| Formula | Space group | Functional | Result |
|---|---|---|---|
| W3PtC2 (tungsten platinum carbide) | P-6m2, hexagonal | r²SCAN | ρ_calc 17.54 g/cm³; cohesive energy Ec 7.62 eV atom⁻¹; DOS at EF 0.259 per eV per atom |
| Al3B2 | P3 | r²SCAN | ρ_calc 2.79 g/cm³; ΔE vs. competing phases 46 meV/atom; cohesive energy Ec 4.62 eV atom⁻¹; DOS at EF 0.26 per eV per atom |
| Ni2InAlO5 | C2/m | r2SCAN+U | ρ_calc 5.98 g/cm³; ΔE vs. competing phases 65 meV/atom |
| LaMnSi2 (lanthanum manganese silicide) | Cmcm, orthorhombic | GGA-PBEsol | ρ_calc 5.78 g/cm³; ΔE vs. competing phases 32 meV/atom; DOS at EF 0.40 per eV per atom |
| Cu2 O6 Se1 Ti1 | C2/m, monoclinic | r2SCAN+rVV10 | ρ_calc 4.60 g/cm³; ΔE vs. competing phases 40 meV/atom; cohesive energy Ec 4.85 eV atom⁻¹ |
| La-Ni-Al-Sn compound La2Ni4AlSn3 | P-4m2, tetragonal | r²SCAN | ρ_calc 7.56 g/cm³ |
| Gd-Ir-Al compound GdIrAl2 | Cmcm, orthorhombic | r²SCAN | ρ_calc 8.69 g/cm³; ΔE vs. competing phases 22 meV/atom; cohesive energy Ec 5.47 eV atom⁻¹; DOS at EF 0.44 per eV per atom |
| Pt3Ag2Au3B (platinum silver gold boride) | P-62m, hexagonal | r²SCAN | ρ_calc 16.52 g/cm³; cohesive energy Ec 4.37 eV atom⁻¹; DOS at EF 0.28 per eV per atom |